DFT results

## HfTiN (Cmmm)
PET-MAD-S 1.6 (machine-learned potential) results
unit-cell volume (12 atoms): 165.6 Å³

## hexagonal CaAuSi2 (P6_3/mmc, no. 194)
r2SCAN+rVV10 results
cell volume (Z = 2): 160.9 Å³

## chalcopyrite ZnSnP2 (I-42d)
B3LYP results
unit cell volume: 380.7 Å³
number of formula units Z: 4

## orthorhombic TiCoAs (Pnma, no. 62)
DFT-r2SCAN results
conventional cell volume (12 atoms): 159.4 Å³